CdZnSeS [P3m1, trigonal], mobile holes (h⁺) / r2SCAN + spin-orbit coupling / Seebeck coefficient S at T = 900 K and doping concentration 1e+18 cm⁻³: 693 uV/K / Seebeck coefficient S at T = 900 K and doping concentration 1e+19 cm⁻³: 495 uV/K / Seebeck coefficient S at T = 900 K and doping concentration 1e+20 cm⁻³: 304 uV/K / Seebeck coefficient S at T = 900 K and doping concentration 1e+21 cm⁻³: 144 uV/K
LaMgSn2 [I-42m, tetragonal], mobile holes (h⁺) / r2SCAN + spin-orbit coupling (remark: The undoped crystal's own electrons and holes change the coefficient by 10 μV/K or more up to 10²¹ per cm³ at 300 K, up to 10²¹ at 600 K and up to 10²¹ at 900 K, and the second set's often at heavier doping and lower temperature too. Those values hang on the overlap, and on giving electrons and holes the same relaxation time. r2SCAN can close a real gap. HSE06 gives these bands no gap) / Seebeck coefficient S at T = 900 K and doping concentration 1e+18 cm⁻³: 17 uV/K / Seebeck coefficient S at T = 900 K and doping concentration 1e+19 cm⁻³: 17 uV/K / Seebeck coefficient S at T = 900 K and doping concentration 1e+20 cm⁻³: 18 uV/K / Seebeck coefficient S at T = 900 K and doping concentration 1e+21 cm⁻³: 29 uV/K